As measured, ZnTe (F-43m) has a band gap of 2.3 eV (300 K). At the GW (G0W0@PBEsol) level, rock-salt zinc telluride (Fm3̄m) shows a calculated band gap of 0.00 eV.